* Pd4GeSi (C2/m, #12): DFT-PBEsol cell volume 187.3 Å³, number of atoms in the cell 12
* lithium strontium calcium hydride (Li2SrCaH6) (P4/mmm, #123): r²SCAN+rVV10 cell volume 101.1 Å³, number of formula units Z 1, volume per atom 10.11 Å³
* cadmium aluminum indium oxide (Cd2Al3InO8) (R-3m, #166): DFT-r2SCAN cell volume (hexagonal axes) 471.6 Å³, number of formula units Z 3, volume per atom 11.23 Å³
* ScAlHf3MoN6 (C2): DFT-r2SCAN cell volume (24 atoms) 259.0 Å³, volume per atom 10.79 Å³
* Mg2Cd4Se3Te3 (P3m1, #156): MACE-MPA-0+D3(BJ) (machine-learned potential) cell volume (Z = 1) 374.1 Å³
* holmium rhodium carbide (HoRh3C) (Pm-3m, #221): DFT-r2SCAN cell volume (5 atoms) 70.75 Å³
* BaCdAl2Si (Imm2): PET-MAD-S 1.6 (machine-learned potential) cell volume 234.4 Å³, number of formula units Z 2
* potassium nickel phosphide (K2NiP2) (Cmcm, #63): r²SCAN+rVV10 cell volume 476.4 Å³, number of atoms in the cell 20
* barium copper oxide (BaCuO4) (P-1, #2): MS0 cell volume 175.8 Å³, number of formula units Z 2
* AlF3 (Pm-3m): DFT-PBEsol cell volume 47.69 Å³, number of atoms in the cell 4, volume per atom 11.92 Å³
* yttrium cobalt antimonide (Y5CoSb3) (P63/mcm, #193): DFT-PBE cell volume (18 atoms) 460.3 Å³
* Cd5OSe4 (I-4m2, #119): PET-OMAD-S (machine-learned potential) cell volume 502.0 Å³, number of formula units Z 2
* Cd2YBiO4Br2 (Pm, #6): revPBE cell volume 233.9 Å³, number of formula units Z 1
* InHfTe (P4/nmm): DFT-r2SCAN cell volume (Z = 2) 143.0 Å³
* barium cadmium antimonide (BaCd2Sb) (P4mm, #99): DFT-HSE06 cell volume (Z = 1) 133.2 Å³, volume per atom 33.30 Å³
* palladium lead sulfide (Pd3Pb2S2) (Cmmm, #65): DFT-PBE cell volume 310.5 Å³, number of formula units Z 2
* Pb3SSeTe (Imm2, #44): DFT-PBEsol cell volume (Z = 2) 350.0 Å³, volume per atom 29.16 Å³
* hafnium zirconium tin selenide (Hf2ZrSn2Se10) (P-3m1, #164): rev-vdW-DF2 cell volume 383.6 Å³, number of atoms in the cell 15
* KBeAsO4 (I-4, #82): DFT-r2SCAN cell volume 194.6 Å³, number of formula units Z 2
* potassium chromium arsenide (KCrAs) (P4/nmm, #129): r²SCAN+rVV10 cell volume (Z = 2) 146.0 Å³, volume per atom 24.33 Å³
* Pt6GaSn (Fm-3m): PET-MAD-S 1.6 (machine-learned potential) cell volume 499.2 Å³, number of formula units Z 4, volume per atom 15.60 Å³
* LaH2I (P-3m1, #164): rVV10 cell volume 168.9 Å³, number of atoms in the cell 8
* tungsten beryllium boride (WBeB) (I41md, #109): DFT-r2SCAN cell volume (12 atoms) 110.9 Å³, volume per atom 9.240 Å³
* Ba-Sc-Ru compound BaSc4Ru4 (I4/mmm, #139): DFT-r2SCAN cell volume 359.3 Å³, number of atoms in the cell 18, volume per atom 19.96 Å³